Calculated properties

Within r²SCAN+D3(BJ), W2ZrS5Te (Cm) is found to have a unit-cell volume of 378.4 Å³ and a number of atoms in the cell of 18. KTiF5 (Immm) was studied in r2SCAN, where its unit-cell volume equals 252.4 Å³ and its number of atoms in the cell equals 14. Within r2SCAN, Ca2V2O7 (calcium pyrovanadate) (C2/m) is found to have a unit-cell volume (Z = 2) of 323.5 Å³. Na2LiWO3F3 (R3) was studied in LDA, where its unit-cell volume (hexagonal axes) equals 353.2 Å³ and its number of atoms in the cell equals 30. Within PBEsol, La2Cu8AlIn (Immm) is found to have a unit-cell volume (24 atoms) of 394.2 Å³. Within SevenNet-l3i5 (machine-learned potential), NaInCr2O8 (C2/m) is found to have a unit-cell volume of 369.2 Å³ and a number of formula units Z of 2. Cd4HgS4Te (Cm) was studied in Stillinger-Weber (force field), where its unit-cell volume equals 529.1 Å³, its number of formula units Z equals 2 and its volume per atom equals 26.45 Å³. Within PBE+U, Fe4V2O9 (P21/c) is found to have a unit-cell volume (30 atoms) of 350.4 Å³ and a volume per atom of 11.68 Å³. Within MACE-MPA-0 (machine-learned potential), PtAu (Pm-3m) is found to have a unit-cell volume (Z = 1) of 33.91 Å³ and a volume per atom of 16.96 Å³. Li2PbAl (P4/mmm) was studied in PET-OMAD-S (machine-learned potential), where its unit-cell volume equals 73.61 Å³ and its number of atoms in the cell equals 4. Ga6P3SbAs2 (Cm) was studied in r2SCAN, where its unit-cell volume equals 537.1 Å³ and its number of formula units Z equals 2. Hf3MoRu2 (P4/mmm) was studied in PBEsol, where its unit-cell volume (6 atoms) equals 101.4 Å³ and its volume per atom equals 16.90 Å³. Ga4P3F3 (Cm) was studied in WC, where its unit-cell volume equals 343.5 Å³ and its number of atoms in the cell equals 20. WRh4Pt4 (P1) was studied in r2SCAN, where its unit-cell volume equals 131.1 Å³ and its number of atoms in the cell equals 9. Within LDA, ScTiN2 (P4/mmm) is found to have a unit-cell volume of 39.45 Å³ and a number of atoms in the cell of 4. Within PBEsol, Tl2Ga2SeTe3 (Cmmm) is found to have a unit-cell volume of 913.1 Å³ and a number of formula units Z of 4. Fe3Se4 (triiron tetraselenide) (Pmm2) was studied in PBE, where its unit-cell volume (7 atoms) equals 171.8 Å³. ordered Sn0.25Ge0.75Te (Amm2) was studied in vdW-DF, where its unit-cell volume equals 559.8 Å³, its number of atoms in the cell equals 16 and its volume per atom equals 34.99 Å³. Within r²SCAN+rVV10, Na2PdP2 (P4/mbm) is found to have a unit-cell volume of 175.0 Å³ and a number of atoms in the cell of 10. Within PET-MAD-S 1.6 (machine-learned potential), Si2CP4 (Aea2) is found to have a unit-cell volume (28 atoms) of 593.2 Å³. Sm3AsS3 (R3c) was studied in r²SCAN+rVV10, where its unit-cell volume (hexagonal axes, Z = 6) equals 933.7 Å³. LiBaF3 (Pm-3m) was studied in HSE06+D3, where its unit-cell volume (5 atoms) equals 61.35 Å³. Within r2SCAN, BaCa2Mg2In2 (R-3m) is found to have a unit-cell volume (hexagonal axes) of 696.4 Å³ and a number of atoms in the cell of 21. Within r²SCAN+rVV10+SOC, Li2TlBiBr6 (R-3) is found to have a unit-cell volume (hexagonal axes) of 971.8 Å³ and a number of formula units Z of 3. Within r2SCAN, Pt2ZnSi (P21/m) is found to have a unit-cell volume of 126.4 Å³ and a number of atoms in the cell of 8. Within r2SCAN, CrNi5 (P4/mmm) is found to have a unit-cell volume (6 atoms) of 63.74 Å³ and a volume per atom of 10.62 Å³. Y2CuO4 (I4/mmm) was studied in r²SCAN+rVV10, where its unit-cell volume equals 164.9 Å³ and its number of atoms in the cell equals 14. ZrPdAg (P4/nmm) was studied in TM, where its unit-cell volume (Z = 2) equals 107.3 Å³. Within r²SCAN+rVV10, SrB4O7 (strontium tetraborate) (Pmn21) is found to have a unit-cell volume (24 atoms) of 199.2 Å³. Within PET-OMAD-S (machine-learned potential), Y2Pd3ZnSi4 (P-4m2) is found to have a unit-cell volume (10 atoms) of 167.6 Å³. Rb(O2)3 (C2/c) was studied in r2SCAN, where its unit-cell volume equals 434.8 Å³ and its number of atoms in the cell equals 28. Within SevenNet-0 (machine-learned potential), CaSrRu2O6 (Imm2) is found to have a unit-cell volume of 244.4 Å³ and a number of atoms in the cell of 20.